Simulation summary

- InGaZnO4 (P2/m), Mg on Zn's site next to a vacancy of Zn, an ordered alloy: r2SCAN meta-GGA metastable (-1/-2) level relative to the valence band maximum 0.45 eV
- CaCuRhO4 (Imma): HSE06 hybrid DFT max abs(m) in Cu atomic spheres 0.71 μB, max abs(m) in Rh atomic spheres 0.56 μB
- In₂MgSe₂Te₂ (C2, monoclinic), n-type conduction: r2SCAN + spin-orbit coupling peak relaxation-time-normalized power factor at room temperature with S at least 100 μV K⁻¹ in absolute value 1.7 ×10¹⁰ W/(m K² s), peak relaxation-time-normalized power factor at 600 K with S at least 100 μV K⁻¹ in absolute value 6.1 ×10¹⁰ W/(m K² s), peak relaxation-time-normalized power factor at 900 K with S at least 100 μV K⁻¹ in absolute value 25 ×10¹⁰ W/(m K² s)
- AlGaPSb (Pmc2₁, orthorhombic): DD-r2SCANH computed smallest direct gap 1.007 eV
- Sc2Sb on InP(110): r2SCAN with HSE06 band edges (remark: this method failed its lab check) electron injection barrier 0.14 eV, hole injection barrier 1.20 eV
- HfN₂Zn (P3m1, trigonal), T = 300 K: r2SCAN meta-GGA a-axis lattice thermal conductivity of a single 100 nm grain 6.8 W m⁻¹ K⁻¹, single-grain lattice thermal conductivity κl (b axis, 100 nm grain) 6.8 W m⁻¹ K⁻¹, lattice thermal conductivity along the c axis within a single 100 nm grain 3.3 W m⁻¹ K⁻¹
- carbon disulfide (P4₂/mnm, tetragonal), under 0.5 GPa: r2SCAN meta-GGA (remark: doubtful) effective mass of electrons 1.08 m₀
- MgNa₂Nb₄O₈ (P2/m, monoclinic): HSE06 hybrid DFT computed E_gap 2.19 eV